At the DD-RSH-CAM with spin-orbit coupling level, Cu2MgSiTe3S in Cm shows a calculated DD-RSH-CAM minimum direct gap minus fundamental gap of 0.06 eV.
According to DD-RSH-CAM with spin-orbit coupling, WSi2N4 in P63/mmc has a calculated DD-RSH-CAM minimum direct gap minus fundamental gap of 0.09 eV.
According to DD-RSH-CAM, Ca3SiO4Cl2 in P21/c has a calculated DD-RSH-CAM minimum direct gap minus fundamental gap of 0.00 eV.
According to DD-RSH-CAM, Sc2SO6 in P212121 has a calculated DD-RSH-CAM minimum direct gap minus fundamental gap of 0.02 eV.